DFT results

1. orthorhombic CaB4O7 (Pnma, orthorhombic): DFT-r2SCAN net magnetic moment 0.00 μB per atom
2. hexagonal CsOsCl3 (P6_3/mmc, hexagonal): DFT-r2SCAN net magnetic moment 0.00 μB per atom